Simulation summary

rhombohedral Al₂SeS₂ [No. 166] by r²SCAN+rVV10 → magnetic moment 0.00 μB per formula unit
Co2O3 [P-1] by r²SCAN+U → magnetic moment 4.0 μB per formula unit
tetragonal IrScNa₂O₆ [No. 87] by r²SCAN → magnetic moment 0.00 μB per formula unit
hexagonal ZnMnMg₁₄ [No. 187] by r²SCAN → magnetic moment 4.07 μB per formula unit